DFT results

a CuPd<sub>6</sub>Zn<sub>2</sub>(100) slab (Fmmm) (4.0 Å thick layer) was studied in PET-OMAD-S (machine-learned potential), where its surface energy per unit area equals 1.71 J/m².
a CuInY<sub>4</sub>(110) slab (P2<sub>1</sub>/m) (8.3 Å thick layer) was studied in N12 (remark: doubtful: it includes the strain energy of another functional's geometry), where its surface energy per unit area equals 1.20 J/m².
Within PET-OMat-S (machine-learned potential), the (100) surface of CaAuBiSe3 (P21/m) (15.1 Å film) is found to have a surface energy per unit area of 0.35 J/m².
Within r2SCAN, an Al<sub>22</sub>Mo<sub>5</sub>(100) slab (Fdd2) (terminated by Al over MoAl) is found to have a surface energy per unit area of 1.94 J/m².
Within r2SCAN, a K2NiF4-type Ca<sub>2</sub>O<sub>4</sub>Si(110) slab (I4/mmm) is found to have a surface energy per unit area of 1.20 J/m².
Within r2SCAN+rVV10, the (0001) surface of HgGa2Se2 (R-3m) is found to have a surface energy per unit area of 0.16 J/m².
a full-Heusler MnRh<sub>2</sub>Sn(111) slab was studied in r2SCAN, where its surface energy per unit area equals 1.80 J/m².
Within r2SCAN, a N<sub>2</sub>OZr<sub>6</sub>(010) slab (Pnnm) (terminated by 3 Zr over ON<sub>2</sub>) is found to have a surface energy per unit area of 2.37 J/m².
Within r2SCAN, a Ca<sub>8</sub>InMg<sub>2</sub>(100) slab (Imm2) (8.2 Å thick layer) is found to have a surface energy per unit area of 0.56 J/m².
Within r2SCAN, a Bi<sub>2</sub>O<sub>7</sub>Pt<sub>2</sub>(110) slab (Fd-3m) (remark: may be polar) is found to have a surface energy per unit area of 1.00 J/m².
Within r2SCAN, an AuC<sub>2</sub>Na(110) slab (P4/mmm) (10.5 Å thick layer) is found to have a surface energy per unit area of 0.22 J/m².
a F<sub>3</sub>N(01-15) slab (R3m) was studied in r2SCAN+rVV10, where its surface energy per unit area equals 0.07 J/m².
a Cd<sub>3</sub>Mg<sub>2</sub>S<sub>4</sub>Te(100) slab (Cmc2<sub>1</sub>) was studied in r2SCAN, where its surface energy per unit area equals 0.34 J/m².
Within r2SCAN+rVV10, a LuN<sub>2</sub>W(10-1) slab (P-1) is found to have a surface energy per unit area of 1.57 J/m².
a MgS<sub>3</sub>SeZn<sub>3</sub>(11-20) slab (P3m1) (5.8 Å thick layer) was studied in PET-MAD-S 1.6+D3(BJ) (machine-learned potential), where its surface energy per unit area equals 0.68 J/m².
Within r2SCAN, the (011) surface of Sr2ScGaO5 (Ima2) (remark: may be polar) is found to have a surface energy per unit area of 1.34 J/m².
a S<sub>4</sub>SiSn<sub>2</sub>(110) slab (P2<sub>1</sub>/c) (terminated by Sn over S) was studied in r2SCAN+rVV10, where its surface energy per unit area equals 0.21 J/m².
a BrInSe<sub>2</sub>Sn<sub>2</sub>(101) slab (P2<sub>1</sub>/m) was studied in r2SCAN+rVV10, where its surface energy per unit area equals 0.30 J/m².
Within r2SCAN, the (20-21) surface of Hf10Ge7 (P-31m) is found to have a surface energy per unit area of 1.93 J/m².
an In<sub>3</sub>Sr<sub>2</sub>(100) slab (Fdd2) (11.3 Å thick layer) was studied in PBEsol, where its surface energy per unit area equals 0.72 J/m².
Within r2SCAN+rVV10, a Cl<sub>4</sub>KTl<sub>3</sub>(111) slab (Im-3m) is found to have a surface energy per unit area of 0.32 J/m².
a wurtz-stannite CdLi<sub>2</sub>S<sub>4</sub>Si(010) slab was studied in r2SCAN, where its surface energy per unit area equals 0.27 J/m².
The (210) surface of MnSb2O4 (P42/mbc) was studied in r2SCAN (remark: may be polar), where its surface energy per unit area equals 0.42 J/m².
an AuCuInY(110) slab (F-43m) (4.8 Å thick layer) was studied in r2SCAN+SOC (remark: doubtful: it includes the strain energy of another functional's geometry), where its surface energy per unit area equals 1.13 J/m².